Simulation summary

Task: estimate the PBEsol result for EuAl2Ge2 in P-3m1.
Answer: unit cell volume 106.6 Å³ and number of atoms in the cell 5

Task: estimate the r2SCAN result for UGeSe in P4/nmm.
Answer: volume of the unit cell (6 atoms) 137.7 Å³ and volume per atom 22.95 Å³